[r2SCAN+U] CaV1.25Sc0.75O4 [P21/c, #14], random alloy: volume = 11.0 Å³ per atom
[r²SCAN] Sr3CaBi2O9 [P-1, #2]: volume = 14.9 Å³ per atom
[r²SCAN] Sc2AgIn [Fm-3m]: volume = 21.3 Å³ per atom
[TM] Nb10Pb7 [P-31m, #162]: volume = 20.7 Å³ per atom